DFT results

| formula | symmetry | case | functional | remark | result |
|---|---|---|---|---|---|
| monoclinic HfO2 | P21/c, #14 | Ti_Hf–Sr_Hf | HSE | - | binding energy (positive if they attract) (Sr_Hf(-2) + Ti_Hf(0) → Sr_Hf–Ti_Hf(-2)) 0.49 eV; binding energy (positive if they attract) (Sr_Hf(-2) + Ti_Hf(-1) → Sr_Hf–Ti_Hf(-3)) -0.20 eV |
| HfZrO4 | Pc, #7 | Y_Zr–La_Zr, long-range-ordered alloy | HSE | the host may rearrange around La_Zr–Y_Zr(+2); the host may rearrange around La_Zr(+2) | binding energy (positive if they attract) (La_Zr(+2) + Y_Zr(0) → La_Zr–Y_Zr(+2)) 0.81 eV |
| alpha-Al2O3 | R-3c, #167 | Mg_Al–Ga_Al | HSE | some electrons of Ga_Al–Mg_Al(-3) may be the host's own; some electrons of Ga_Al(-2) may be the host's own | binding energy (positive if they attract) (Fermi level at the conduction band's bottom) -0.73 eV |
| h-BN | P63/mmc | B on N's site next to Be on B's site | r²SCAN | B_N–Be_B(+1) may not be converged; B_N(+1) may not be converged | binding energy (positive if they attract) (B_N(+1) + Be_B(0) → B_N–Be_B(+1)) 3.11 eV |